Zr$_2$SiGe (Pmn2$_1$)
functional: DFT (LDA)
unit cell volume: 139.1 Å³
number of formula units Z: 2

ScSbSe$_2$Te (R3m)
functional: SevenNet-l3i5+D3(BJ) (machine-learned potential)
unit cell volume (hexagonal axes, 15 atoms): 403.8 Å³
volume per atom: 26.92 Å³

SrCa$_2$WN$_4$ (Pmn2$_1$)
functional: vdW-DF-cx
unit cell volume (16 atoms): 275.8 Å³
volume per atom: 17.24 Å³

HfAgZn (P$\bar{6}$2m)
functional: DFT-r2SCAN
unit cell volume: 157.2 Å³
number of formula units Z: 3

Co$_2$Pd$_3$Be$_4$ (I4/mmm)
functional: DFT-r2SCAN
unit cell volume: 191.5 Å³
number of formula units Z: 2

PbCuAsS3 (Pmn21)
functional: r2SCAN0
unit cell volume: 556.8 Å³
number of formula units Z: 4

C$_{35}$H$_{33}$NO$_4$S (P1)
functional: r2SCAN+rVV10
unit cell volume: 694.9 Å³
number of atoms in the cell: 74

Zr$_2$NiCu (P2$_1$/m)
functional: DFT-r2SCAN
unit cell volume: 136.1 Å³
number of formula units Z: 2
volume per atom: 17.01 Å³

Ba$_2$Rh$_2$Ga (R$\bar{3}$m)
functional: DFT-r2SCAN
unit cell volume (hexagonal axes, Z = 3): 495.4 Å³

ordered Ga$_{0.5}$In$_{0.5}$N (R$\bar{3}$m)
functional: PET-OMat-S (machine-learned potential)
unit cell volume (hexagonal axes, 12 atoms): 137.0 Å³

MgYCuP$_2$ (P3m1)
functional: PET-MAD-S 1.6 (machine-learned potential)
unit cell volume: 95.32 Å³
number of formula units Z: 1

BaAs3 (C2/m)
functional: mBEEF
unit cell volume: 463.7 Å³
number of formula units Z: 4

Ca$_3$PdGa$_3$Sn$_2$ (P$\bar{6}$2m)
functional: DFT-PBEsol
unit cell volume (9 atoms): 199.5 Å³
volume per atom: 22.17 Å³

europium(II) selenide (Fm$\bar{3}$m)
functional: DFT-PBEsol
unit cell volume: 211.8 Å³
number of atoms in the cell: 8

SrPb$_2$F$_6$ (Immm)
functional: DFT-HSE06
unit cell volume (Z = 2): 309.0 Å³
volume per atom: 17.16 Å³

spinel zinc manganese oxide
functional: vdW-DF2
unit cell volume (Z = 4): 327.3 Å³
volume per atom: 11.69 Å³